First-principles data

When trigonal K2PdF6 in P-3m1 (T = 300 K) is calculated with DFT-r2SCAN, the median free path (heat carriers) is 5.7 nm, the median speed (heat carriers) is 2.0 km/s and the median lifetime (heat carriers) is 2.6 ps.
When rhombohedral Sc6WO12 in R-3 (T = 600 K) is calculated with DFT-r2SCAN, the median free path (heat carriers) is 23 nm, the median speed (heat carriers) is 3.9 km/s and the median lifetime (heat carriers) is 4.1 ps.